Computed values

With HSE06, we obtain for Cs₃BiSe₃ (cesium bismuth selenide) (No. 198) a calculated band gap of 2.84 eV.